Calculated properties

* trigonal Mn2Fe2O5 (P3m1): the RPA on the spins' coupling (on r2SCAN+U's orbitals) RPA energy gain of ferromagnetic over antiparallel alignment -259 meV per magnetic atom